Simulation summary

Q: What does r2SCAN meta-GGA give for a neutral N vacancy (VN) in lanthanum titanium nitride (LaTiN2) (Pmmn)?
A: The net moment change per monovacancy (ΔM_vac) is 0.00 μB.

Q: What does HSE06 hybrid DFT give for a neutral O vacancy in Cd2Ti3O8 (C2/m)?
A: The net moment change per monovacancy (ΔM_vac) is 0.00 μB.

Task: estimate the r2SCAN meta-GGA result for a neutral N vacancy (VN) in zirconium tantalum nitride (ZrTa3N6) (P2_1/m).
Answer: net moment change per monovacancy (ΔM_vac) 0.00 μB

Task: estimate the r2SCAN meta-GGA result for a neutral O vacancy in Bi3Rh3O11 (Pn-3).
Answer: net moment change per monovacancy (ΔM_vac) 0.65 μB